First-principles data

α-Bi2O3 (P21/c) by DFT (r2SCAN) → highest longitudinal-optic (LO) polar mode frequency 568 cm⁻¹
orthorhombic Ag2S3Si (Cmc2_1) by DFT (r2SCAN) → upper limit of the phonon spectrum 604 cm⁻¹, ωLO,max at Γ 602 cm⁻¹, arithmetic mean of the phonon frequencies 211 cm⁻¹, ΘD from the first moment of the phonon DOS 405 K, largest phonon band gap 43 cm⁻¹, E_ZPE 39.2 meV/atom
10H-CSi (P3m1) by DFT (r2SCAN) → per-axis rms displacement of Si atoms from equilibrium at 0 K 0.039 angstrom, per-axis rms displacement of C atoms from equilibrium at 0 K 0.047 angstrom
FrTlCl3 (R-3) by r²SCAN+rVV10 → nearest-neighbour bond length d(Tl–Cl) 2.60 angstrom, nearest-neighbour bond length d(Fr–Cl) 3.75 angstrom
hexagonal cobalt gold oxide CoAuO2 (P6_3/mmc) by r²SCAN+U → rms thermal displacement of Co atoms parallel to c at 298 K 0.053 angstrom, u_rms,⊥c(Co, 298 K) 0.050 angstrom, rms thermal displacement of Au atoms parallel to c at 298 K 0.058 angstrom, u_rms,⊥c(Au, 298 K) 0.067 angstrom, rms thermal displacement of O atoms parallel to c at 298 K 0.062 angstrom, u_rms,⊥c(O, 298 K) 0.063 angstrom
hexagonal intermetallic BaPd2Al3 (P6/mmm) by DFT (r2SCAN) → density ρ 5.944 g cm⁻³, mean nearest-neighbour distance 2.772 angstrom, a 5.812 angstrom, c-axis lattice parameter 4.118 angstrom, mean distance between the palladium site and the 6 closest atoms 2.656 angstrom
zinc-blende InP (F-43m), interstitial hafnium diffusion, q=+2 by DFT (r2SCAN) → migration barrier in all three dimensions 1.31 eV
monoclinic gadolinium chloride Gd2Cl3 (C2/m), 155Gd Mössbauer spectrum by r²SCAN+rVV10 → average isomer shift relative to the SmPd3 source 0.51 mm/s